r²SCAN+rVV10 gives C12H9ClFNO3 (P-1) a C24 of 1.8 GPa, a C25 of 0.2 GPa, a C26 of 13.8 GPa, a C34 of 5.9 GPa, a C35 of 5.3 GPa and a C36 of 2.8 GPa. r2SCAN predicts that BaLaCuO2(BO3) (P4bm) has a rate of change of the band gap with pressure of 5.2 meV/GPa, a calculated volumetric deformation potential of the energy gap of -0.59 eV, a calculated volume deformation potential of the minimum direct band gap of 0.66 eV, a d ln M/d ln V of 0.01 and a hydrostatic bulk modulus of 114 GPa.